First-principles data

GaTaSe4 in P2/m by rev-vdW-DF2 → conventional cell volume (6 atoms) 142.6 Å³
Mg₂BN₂Br in R3̄m, rhombohedral by DFT-r2SCAN → conventional cell volume (hexagonal axes) 258.1 Å³, number of atoms in the cell 18, volume per atom 14.34 Å³
IrAu3 in Pm-3m by DFT-r2SCAN → conventional cell volume 66.58 Å³, number of formula units Z 1
TaTi₃C₃ in Cmcm, orthorhombic by HISS → conventional cell volume (28 atoms) 317.9 Å³
Ca2LaGaN in P4/mmm by MS0 → conventional cell volume (5 atoms) 120.3 Å³
Al₂NiRh in P4/mmm, tetragonal by PET-OMAD-S (machine-learned potential) → conventional cell volume (4 atoms) 49.83 Å³, volume per atom 12.46 Å³
AlGa₃P₄ in P3m1, trigonal by GFN1-xTB (tight binding) → conventional cell volume 355.7 Å³, number of formula units Z 2
CaCu4P2 in P42/mnm by DFT-r2SCAN → conventional cell volume (Z = 2) 198.4 Å³
Ga₂Tl₂SeTe₃ in Fmm2, orthorhombic by DFT-PBEsol → conventional cell volume 909.0 Å³, number of atoms in the cell 32
La3Pt4Zn4 in Immm by DFT-r2SCAN → conventional cell volume 449.0 Å³, number of atoms in the cell 22
MgZrInC in P-6m2 by DFT-PBEsol → conventional cell volume 144.2 Å³, number of atoms in the cell 8, volume per atom 18.03 Å³
Ga₇P₂As₃Sb₂ in R3m, rhombohedral by PET-MAD-S 1.6+D3(BJ) (machine-learned potential) → conventional cell volume (hexagonal axes) 980.3 Å³, number of atoms in the cell 42